Computed values

We ran r²SCAN on Ca2TeF2 in I4/mmm (remark: doubtful: two programs disagree under PBEsol) and found that its lattice thermal conductivity along the c axis at 300 K is 3.290 W/(m K).